First-principles data

Within r2SCAN meta-GGA, the 193Ir Mössbauer spectrum of As<sub>2</sub>CoIrMg<sub>2</sub> (No. 72) is found to have an isomer shift against Ir metal (Ir) of -1.04 mm/s.
Within r2SCAN meta-GGA, the 193Ir Mössbauer effect in UIr2Zn20 (Fd-3m) is found to have an isomer shift against Ir metal (Ir) of -0.58 mm/s.
The 193Ir Mössbauer spectrum of Fe4Ni15Ir (P4/mmm) was studied in r2SCAN meta-GGA, where its isomer shift against Ir metal (Ir) equals 0.77 mm/s.
Within r2SCAN meta-GGA, the 193Ir Mössbauer spectrum of Al<sub>3</sub>Hf<sub>2</sub>Ir (No. 194) is found to have an isomer shift against Ir metal (Ir) of 0.49 mm/s.